Simulation summary

C14H10O5 (space group C2/c) by r²SCAN+rVV10 -> E_above_hull 220 meV atom⁻¹, cohesive energy per atom 5.35 eV atom⁻¹, ρ_calc 1.54 g/cm^3
hexagonal Mn3Ge (space group #194), +1.2% biaxial strain in the (11-20) plane by GGA-PBEsol (remark: without LO-TO splitting) -> maximum zone-center phonon frequency (no LO-TO splitting) 311 cm⁻¹
amorphous Al0.47Y0.26Si0.14B0.13O0.92N0.433 by r²SCAN+rVV10 (remark: a learned potential made the glass) -> c_v (harmonic, 100 K) 0.208 J g⁻¹ K⁻¹, c_v (harmonic, 150 K) 0.339 J g⁻¹ K⁻¹, c_v (harmonic, 200 K) 0.451 J g⁻¹ K⁻¹, c_v (harmonic, 250 K) 0.542 J g⁻¹ K⁻¹, c_v (harmonic, 300 K) 0.615 J g⁻¹ K⁻¹, c_v (harmonic, 400 K) 0.718 J g⁻¹ K⁻¹
Ge4P3 (space group R-3m) by r²SCAN+rVV10 -> mean Bader charge on germanium atoms 0.53 e, mean Bader charge on phosphorus atoms -0.70 e
C15 CaNi2 (space group #227) by r²SCAN -> mean Ca Bader volume 12.5 Å^3, mean Ni Bader volume 16.3 Å^3
K2 La2 Pa1 S6 (space group #12) by HSE -> computed E_g (direct) 2.02 eV
B1 Cl1 N2 Sr2 (space group #62) by r²SCAN -> Raman shift of the strongest line 302 cm⁻¹, area percentage of the strongest Raman peak 32, scattering efficiency of the strongest Raman-active phonon 100 ×10⁻⁹ per cm per sr, Raman scattering efficiency integrated over the whole spectrum 320 ×10⁻⁹ per cm per sr, orientationally averaged clamped-ion permittivity 3.36
Ga2 Sr2 Zn1 (space group #12) by r²SCAN -> mean atomic volume 26.3 Å³/atom
Ni5 O15 Sr6 (space group #155), at 300 K by r²SCAN+U -> lattice thermal conductivity along the a axis 1.8 W/m·K, lattice thermal conductivity along the b axis 1.8 W/m·K, lattice thermal conductivity along [001] 3.1 W/m·K
film of AlGaAs2 (100) [zincblende (110)] on RbLaO2 (10-14), fit 2 by r²SCAN+rVV10 -> work of separation W_sep 0.753 J m-2, d_min (film–substrate) 1.74 angstrom, interfacial dipole 2.12 eV
Se1 Zr2 (space group #58) by r²SCAN -> bulk modulus B_0 125 GPa
rock salt magnesium sulphide, (100)-oriented surface, MgS-terminated, with MgS beneath, from the bulk band edges by HSE -> surface electron affinity χ 2.17 eV
Hf4 N2 P1 Zn1 (space group #187) by r²SCAN -> zz component of the N electric-field-gradient tensor in its principal axis system -0.24 ×10²¹ V/m², N quadrupolar asymmetry parameter η_Q 0.00, unsigned quadrupole coupling constant (QCC) of N 0.120 MHz, highest ν_NQR(N) 0.090 MHz
Ca7Bi3O2 (space group Cmmm) by r²SCAN+rVV10 -> ⟨ε_2^inter⟩ (800–2500 nm) 6.6
BaSr3Sn2 (space group Pmc21), at 600 K by r²SCAN -> third- to second-order force ratio F_3/F_2 in percent at classical thermal displacements 26, percentage contribution of four-phonon processes to the scattering of heat-carrying phonons 17, Wigner coherence term as a percentage of total κ_L 33
C14H13BrF4N2O (space group P-1) by r²SCAN+rVV10 -> unsigned quadrupole coupling constant (QCC) of Br 643 MHz, highest ν_NQR(Br) 322 MHz